First-principles data

According to r²SCAN+U, BiNi2ScO6 (R3, rhombohedral) (at 600 K) has a third-order anharmonic force in classically sampled thermal configurations as a percent of the harmonic force of 23, a percentage contribution of four-phonon processes to the scattering of heat-carrying phonons of 6 and a percent of lattice heat conduction due to interband phonon tunneling of 8.

According to r²SCAN+U, Ca2MgFe(CO3)4 (P-1, triclinic) (at 300 K) has a κL of 4.1 W/(m·K), a κ_lat without phonon-isotope scattering of 4.1 W/(m·K), a phonon thermal conductivity κph in grains of size 100 nm of 3.4 W/(m·K), a thermal diffusivity due to phonons of 1.7 mm²/s, a CV of 2.40 MJ/(m³ K) and a heat-capacity-weighted anharmonic phonon linewidth as a percentage of frequency of 2.4.

At the DFT-r2SCAN level, InTaS2 (P63/mmc) shows a Ta quadrupolar coupling constant CQ (absolute value) of 805 MHz, a Ta NQR frequency ν_NQR (highest line) of 173 MHz, a principal EFG component Vzz at the S site of 0.96 ×10²¹ V/m², a (Vxx − Vyy)/Vzz at the S site of 0.00, a S quadrupolar coupling constant CQ (absolute value) of 1.61 MHz and a S NQR frequency ν_NQR (highest line) of 0.805 MHz.

According to DFT-r2SCAN, Sr3Zn2Ge2 (C2/m, monoclinic) has a mean net atomic charge of Sr from Bader analysis of 1.33 e, a mean net atomic charge of Zn from Bader analysis of -0.55 e and a mean net atomic charge of Ge from Bader analysis of -1.44 e.

According to DFT-r2SCAN, LaMgIr (Pnma, orthorhombic) has a density of states at the Fermi level with spin-orbit coupling of 0.48 per eV per atom and a cohesive energy Ec including the spin-orbit interaction of 4.62 eV per atom.

According to r²SCAN+rVV10, Fm-3m ThSe(100) on P4/mmm FePt(001) has a work of separation per unit area of 3.14 J m-2, a d_min (film–substrate) of 2.69 angstrom and a work function of ThSe minus that of FePt of -2.62 eV.

At the DFT-PBEsol level, Ca3MgPAsI2 (Pm) shows a vL (polycrystal) of 3.993 km s⁻¹, a transverse elastic wave velocity in the polycrystal of 2.301 km s⁻¹ and a Debye temperature ΘD from the average sound velocity of 249.6 K.

According to DFT-r2SCAN, Li4Ga3Si3O12Cl sodalite (at 600 K) has a third-order anharmonic force in classically sampled thermal configurations as a percent of the harmonic force of 21, a percentage contribution of four-phonon processes to the scattering of heat-carrying phonons of 12 and a percent of lattice heat conduction due to interband phonon tunneling of 16.